Calculated properties

With r2SCAN+U+rVV10, we obtain for Cr(SO4)2Br [C2/m] an average QTAIM charge of Cr of 2.07 e, an average QTAIM charge of S of 4.09 e, an average QTAIM charge of Br of 0.33 e and an average QTAIM charge of O of -1.32 e.

With r2SCAN+rVV10, we obtain for Li4TlBr5 [P3m1] an average QTAIM charge of Li of 0.90 e, an average QTAIM charge of Tl of 0.63 e and an average QTAIM charge of Br of -0.84 e.

Calculations on Sr2Rh2CuGe3 [Amm2] with r²SCAN yield an average QTAIM charge of Sr of 1.38 e, an average QTAIM charge of Rh of -0.61 e, an average QTAIM charge of Cu of -0.42 e and an average QTAIM charge of Ge of -0.38 e.

Calculations on orthorhombic TiNiP [Pnma, No. 62] with r²SCAN yield an average QTAIM charge of Ti of 1.42 e, an average QTAIM charge of Ni of -0.17 e and an average QTAIM charge of P of -1.24 e.

With r²SCAN, we obtain for triclinic Hf₃Zr₄Fe₂ [P-1, No. 2] an average QTAIM charge of Hf of 0.54 e, an average QTAIM charge of Zr of 0.51 e and an average QTAIM charge of Fe of -1.84 e.

Calculations on orthorhombic SrAu₃Al₂ [Cmcm, No. 63] with r²SCAN yield an average QTAIM charge of Sr of 1.47 e, an average QTAIM charge of Au of -1.72 e and an average QTAIM charge of Al of 1.84 e.

Calculations on rhombohedral Co₃Ir₂ [R-3m, No. 166] with r²SCAN yield an average QTAIM charge of Co of 0.27 e and an average QTAIM charge of Ir of -0.40 e.

Calculations on monoclinic Na₄Sr₂GeP₄ [Cc, No. 9] with r2SCAN+rVV10 yield an average QTAIM charge of Na of 0.82 e, an average QTAIM charge of Sr of 1.40 e, an average QTAIM charge of Ge of 0.56 e and an average QTAIM charge of P of -1.66 e.

With r²SCAN, we obtain for orthorhombic MgAlB₄ [Immm, No. 71] an average QTAIM charge of Mg of 1.68 e, an average QTAIM charge of Al of 2.28 e and an average QTAIM charge of B of -0.99 e.

Calculations on monoclinic BaMg₆Au₃ [P2₁/m, No. 11] with r²SCAN yield an average QTAIM charge of Ba of 1.21 e, an average QTAIM charge of Mg of 1.32 e and an average QTAIM charge of Au of -3.04 e.

Calculations on monoclinic Tl₄PoO [P2₁/m, No. 11] with r2SCAN+rVV10 yield an average QTAIM charge of Tl of 0.45 e, an average QTAIM charge of Po of -0.63 e and an average QTAIM charge of O of -1.17 e.

With r²SCAN, we obtain for HfNiZn [P-62m] an average QTAIM charge of Hf of 1.58 e, an average QTAIM charge of Ni of -1.23 e and an average QTAIM charge of Zn of -0.35 e.